Simulation summary

Lu₂PtAl₃ in P6₃/mmc by DFT-r2SCAN → total magnetic moment 0.00 μB/formula unit
NiOBr in Pmmn by BEEF-vdW → total magnetic moment 0.86 μB/formula unit
Sc₂Ir₅GaB₂ in P4/mbm by DFT-r2SCAN → total magnetic moment 0.00 μB/formula unit
Be₃₁InTe₃₂ in P4̄3m by DFT-r2SCAN → total magnetic moment 0.00 μB/formula unit